DFT results

* WGeSi [Cmmm]: PET-OMat-S (machine-learned potential) unit-cell volume (12 atoms) 174.3 Å³, volume per atom 14.52 Å³
* Li8AlN [#156]: DFT (r2SCAN) unit-cell volume 1124 Å³, number of formula units Z 6